Computed values

SrMo2TeO9 (P21) was studied in derived from G₀W₀@HSE06, where its widening of HSE06's gap by G0W0 equals 1.09 eV.

ordered Ga₀.₂₅Al₀.₇₅N (No. 6) was studied in derived from G₀W₀@HSE06, where its widening of HSE06's gap by G0W0 equals 0.90 eV.

Within derived from G₀W₀@HSE06, ordered CdTe₀.₂₅Se₀.₂₅S₀.₅ (No. 82) is found to have a widening of HSE06's gap by G0W0 of 0.42 eV.